Computed values

| Formula | Space group | Method | Result |
|---|---|---|---|
| Mg3CsPTe2 | P42/mmc | r²SCAN | unit-cell volume (14 atoms) 464.2 Å³ |
| tantalum nitride (TaN) | P63/mmc | optB88-vdW | unit-cell volume 43.23 Å³; number of formula units Z 2 |
| HfZrTa2V4Ge4 | I4mm | SCAN | unit-cell volume 375.5 Å³; number of atoms in the cell 24 |
| TlNa4F5 | R-3m | r2SCAN+rVV10 | unit-cell volume (hexagonal axes, 30 atoms) 403.8 Å³ |
| V6W3Ru | P21/m | r²SCAN | unit-cell volume 279.2 Å³; number of formula units Z 2 |
| Al2SiSe | I-42d | HSE12 | unit-cell volume 371.3 Å³; number of formula units Z 4 |
| Pb4SeS3 | Pm-3m | LDA | unit-cell volume (8 atoms) 200.8 Å³; volume per atom 25.10 Å³ |
| vanadium disulfide (VS2) | R3m | PBE+D3(BJ) | unit-cell volume (hexagonal axes) 145.9 Å³; number of formula units Z 3 |
| manganese arsenide (MnAs) | Pnma | PET-OMat-S (machine-learned potential) | unit-cell volume 113.2 Å³; number of atoms in the cell 8 |
| PtSnS4 | P-3m1 | r2SCAN+rVV10 | unit-cell volume (6 atoms) 125.7 Å³ |
| Bi2Ga3In2 | C2/m | r2SCAN+rVV10 | unit-cell volume (14 atoms) 348.2 Å³ |
| Ga3In5As8 | C2/m | HSE | unit-cell volume (32 atoms) 685.5 Å³ |
| Li2BiNbO6 | P4/m | SevenNet-0 (machine-learned potential) | unit-cell volume (10 atoms) 126.4 Å³; volume per atom 12.64 Å³ |
| TiHfSrBaO6 | F-43m | r²SCAN | unit-cell volume (40 atoms) 530.5 Å³; volume per atom 13.26 Å³ |
| NaMo6Se2S6 | R-3 | r²SCAN | unit-cell volume (hexagonal axes, 45 atoms) 875.2 Å³ |
| Ca5Rh2Au2 | Cmce | r²SCAN | unit-cell volume (Z = 4) 889.2 Å³; volume per atom 24.70 Å³ |
| CoFeSi2 | P21 | PET-OMat-S (machine-learned potential) | unit-cell volume 87.44 Å³; number of formula units Z 2 |
| BiLiS2 | R-3m | GGA-PBEsol | unit-cell volume (hexagonal axes, Z = 3) 249.6 Å³ |
| SnMgSeTe | R3m | LDA | unit-cell volume (hexagonal axes) 372.4 Å³; number of atoms in the cell 12 |
| Ca4Al2Si2O11 | C2 | r²SCAN | unit-cell volume 409.6 Å³; number of atoms in the cell 38; volume per atom 10.78 Å³ |
| Sn2NiAuAg4 | P-4m2 | GGA-PBEsol | unit-cell volume (8 atoms) 138.0 Å³; volume per atom 17.25 Å³ |
| Sc4TeSe5 | C2 | LDA | unit-cell volume 473.1 Å³; number of formula units Z 2; volume per atom 23.66 Å³ |
| K2Li4Ac2BiSb3 | Cm | SOGGA | unit-cell volume (Z = 2) 706.5 Å³ |
| Cs2SeBrF6 | Fm-3m | PET-MAD-S 1.6 (machine-learned potential) | unit-cell volume (40 atoms) 905.1 Å³ |